Simulation summary

With r2SCAN+rVV10, we obtain for CdLi₂GeS₄ [Pmn2₁] a net moment per formula unit of 0.00 μB.

Calculations on the barium nickel osmium oxide Ba₂NiOsO₆ [Fm3̄m] with r2SCAN+U yield a total spin moment of 4.0 μB per formula unit.

Calculations on Be₂SiO₄ [I4̄] with r2SCAN yield a magnetic moment per formula unit of 0.00 μB.

Calculations on Sc2Ti3Ge4 [P21/c] with r2SCAN yield a net moment per formula unit of 1.64 μB.

Calculations on the Co-Pt-Ni compound CoPt₂Ni₃ [Cm] with PBEsol (remark: another spin order may be lower) yield a net magnetic moment of 4.48 μB/formula unit.

With LDA, we obtain for the neptunium gold germanide NpAu₂Ge₂ [I4/mmm] (remark: not the ground state) a total spin moment of 4.03 μB/formula unit.

With r2SCAN, we obtain for the technetium silver phosphide TcAgP₄ [C2/m] a magnetic moment of 0.00 μB per formula unit.

With r2SCAN, we obtain for the Mn-Ni compound MnNi₅ [C2/m] a magnetic moment of 7.05 μB per formula unit.